RhPdCuSn (space group I-4m2); DFT-r2SCAN; total magnetic moment per atom: 0.00 μB/atom
LiH6AsO6 (space group P31c); DFT-PBEsol; total magnetic moment per atom: 0.00 μB/atom
LiNiO2 (space group P21/c); DFT-HSE06; maximum local magnetic moment: 0.91 μ_B; net magnetization: 0.00 T; energy change from FM to the most stable non-FM ordering: -2 meV per magnetic atom
Al5P3As2 (space group I-4m2); mBJ; hole effective mass (harmonic mean over directions): 0.406 m_e
B1 TaC, at 15 GPa; DFT-PBEsol; intrinsic resistivity at 300 K: 12.2 μΩ cm [measured: TaC (Fm-3m) at ambient pressure: resistivity 25 μΩ cm (298 K)]
RbAu2TaSe4 (space group Ama2); DFT-PBE; formation energy from the elements: -0.64 eV atom⁻¹
AcRu2As2 (space group I4/mmm); PBEsol with the coupling to phonons; γ: 13.01 mJ/(mol K²)
NaLiN2O6 (space group R-3); PET-OMAD-S (machine-learned potential); polycrystalline shear modulus in the Voigt-Reuss-Hill approximation: 18.04 GPa; aggregate Young's modulus Y (VRH): 46.17 GPa; maximum zone-centre phonon frequency ω_max of the modelled cell: 1388 cm⁻¹; ΔH_mix relative to NaNO3 (R-3c) and LiNO3 (R-3c): 1.589 meV atom⁻¹; Poisson's ratio (Voigt–Reuss–Hill average): 0.280; speed of sound (longitudinal, polycrystalline): 5.008 km/s